At the r2SCAN level, HfZr9In2 in #123 shows a ⟨V_Bader⟩(Hf) of 24.7 Å3, a ⟨V_Bader⟩(Zr) of 21.0 Å3 and a ⟨V_Bader⟩(In) of 29.1 Å3.